Calculated properties

Compound  Symmetry  Method  Remark  Net magnetic moment [μB/formula unit]
BeCO3  P6_3/m, hexagonal  r²SCAN+rVV10  -  0.00
Ni3MnO4  Cmmm  r²SCAN+U  -  0.00
EuSnI4  P2/c, monoclinic  r²SCAN  the magnetic order is undecided  7.00
NdGeSi  Cmcm, orthorhombic  LDA+U  another spin order may be lower  3.12